DFT results

At the mBEEF level, HgZnBa<sub>2</sub>O<sub>4</sub> in P2<sub>1</sub>/m (2 + 2 superlattice) (remark: doubtful: it includes the strain energy of another functional's geometry) shows an enthalpy of formation of -2.04 eV per atom.

At the DFT-r2SCAN level, InPt<sub>4</sub>Eu in F-43m shows a shear elastic modulus of 56.0 GPa, a modulus of elasticity of 150 GPa, a Poisson ratio of 0.34, a volumetric mass density of 15.6 g/cm3, an incompressibility K of 160 GPa and a universal anisotropy factor A<sub>U</sub> of 0.23.

According to DFT-r2SCAN, Al<sub>12</sub>RhLa<sub>4</sub> in Im-3m has a principal EFG component V<sub>zz</sub> at the La site of 4.02 ×10²¹ V/m², an EFG asymmetry (La) of 0.00, a magnitude of e²qQ/h at the La site of 20.0 MHz, a highest ν<sub>NQR</sub>(La) of 4.29 MHz and a principal EFG component V<sub>zz</sub> at the Rh site of 0.00 ×10²¹ V/m².

At the SevenNet-l3i5 (machine-learned potential) level, Ba<sub>2</sub>SiS<sub>4</sub> (barium orthothiosilicate) in P2<sub>1</sub>/m shows an enthalpy of formation of -1.65 eV per atom.

According to DFT-r2SCAN, the (010) surface of Rb4Mg3H10 in Cmce (ending in RbH over Mg, from the bulk band edges) has a conduction band minimum below the vacuum level of -0.25 eV.

According to HSE06+SOC, CB electrons in PtZnF<sub>6</sub> in R-3 has a S at carrier concentration 1e+18 cm⁻³ and T = 900 K of -819 μV K⁻¹, a S at carrier concentration 1e+19 cm⁻³ and T = 900 K of -620 μV K⁻¹, a S at carrier concentration 1e+20 cm⁻³ and T = 900 K of -422 μV K⁻¹ and a S at carrier concentration 1e+21 cm⁻³ and T = 900 K of -226 μV K⁻¹.

At the r2SCAN+U level, FrFeS<sub>2</sub>O<sub>8</sub> in P-3 shows a splitting between the top valence band and the next same-spin band of 0.00 eV.

According to RPA+ on r2SCAN's orbitals, Ti migration by the interstitial mechanism in SiC (4H, charge +2, unpaired electrons: 2) (remark: this method missed its lab check) has an energy barrier for diffusion within the (0 0 1) plane of 3.26 eV.